Calculated properties

| Compound | Symmetry | Theory | Result |
|---|---|---|---|
| CIrLa | P4_2/mmc, tetragonal | DFT-r2SCAN | cell volume V (Z = 2) 114.7 Å³ |
| Ti2TaGe | Fm-3m | DFT-PBEsol | volume of the conventional unit cell 250.9 Å³; number of formula units Z 4 |
| CdHf4Pt | C2/m, monoclinic | DFT-PBE | cell volume (12 atoms) 248.6 Å³ |
| KF | Fm-3m | DFT-PBEsol | unit cell volume 149.7 Å³; number of formula units Z 4 |